First-principles data

CaAg4In8 (I4/mmm) / DFT (r2SCAN) / average Ca Bader charge 1.39 e / average Ag Bader charge -0.35 e / average In Bader charge 0.00 e
tetragonal BaLa2PtO5 (P4/mbm), hole carriers / r2SCAN+SOC / thermopower at room temperature for a doping level of 1e+18 cm⁻³ 664 uV/K / thermopower at room temperature for a doping level of 1e+19 cm⁻³ 466 uV/K / thermopower at room temperature for a doping level of 1e+20 cm⁻³ 275 uV/K / thermopower at room temperature for a doping level of 1e+21 cm⁻³ 120 uV/K
Hg0.0625Zn0.9375Te/MgS0.3125Se0.1875Te0.5 on ZnTe(001) / HSE06+SOC / conduction band offset (MgS0.3125Se0.1875Te0.5 relative to Hg0.0625Zn0.9375Te) 0.182 eV / valence band offset (Hg0.0625Zn0.9375Te relative to MgS0.3125Se0.1875Te0.5) 0.942 eV / theoretical Eg(Hg0.0625Zn0.9375Te) 1.778 eV / theoretical Eg(MgS0.3125Se0.1875Te0.5) 2.902 eV
IrSe2Br12 (C2/m) / r2SCAN+rVV10 / shortest Se–Br distance 2.36 Å / shortest Ir–Br distance 2.46 Å